First-principles data

PET-OMat-S (machine-learned potential) gives NaFeO2 (C2/m) (remark: doubtful) a unit cell volume (Z = 2) of 87.83 Å³ and a volume per atom of 10.98 Å³. PET-OMat-S (machine-learned potential) gives VNbO4 (C2/c) a unit cell volume (Z = 4) of 256.9 Å³. DFT (PBEsol) predicts that HfTi2Ge (Cmcm) has a cell volume V of 274.2 Å³ and a number of atoms in the cell of 16. r2SCAN meta-GGA gives IrAl5 (Pmmm) a unit cell volume (6 atoms) of 89.47 Å³.